crystal, space group, method, α²F-weighted log-average phonon energy from r2SCAN [meV], intrinsic London penetration depth calculated with r²SCAN [nm], clean-limit coherence length (r2SCAN) [nm], λ⟨ω²⟩ (r2SCAN) [meV²]
Ho4 Sb3, "I4/mmm, no. 139", DFT (r2SCAN), 10.0, 95, 1619, 54